compound	symmetry	functional	remark	result
monoclinic Mg2Si2As3P	C2, monoclinic	PBEsol	-	mean linear thermal expansivity at 300 K 2.600 ppm/°C; Grüneisen coefficient at a temperature of 300 K 0.313; Cp(300 K) 175.44 J/(mol K); entropy at 298.15 K 224.40 J/(mol K)
Ca3Ni6IrB2	R-3m	r²SCAN	-	E_hull 0.0 meV atom⁻¹; cohesive energy 4.85 eV/atom; N(EF) 0.54 per eV per atom; bare electronic specific heat coefficient γ 15.2 mJ/(mol K²); density 7.04 g/cm3; formation energy with SOC -0.379 eV/atom
rhombohedral Ta3NpLi4N8	R-3m, rhombohedral	r²SCAN	-	E_hull 84 meV atom⁻¹; cohesive energy 5.74 eV/atom; N(EF) 0.17 per eV per atom; bare electronic specific heat coefficient γ 6.2 mJ/(mol K²); density 8.69 g/cm3; formation energy with SOC -1.201 eV/atom
glassy silicon aluminum calcium oxide (Si0.63Al0.32Ca0.05O1.79)	-	r²SCAN+rVV10	a learned potential made the glass	S_vib(300 K) 1.76 k_B per atom; zero-point vibrational energy 99.0 meV atom⁻¹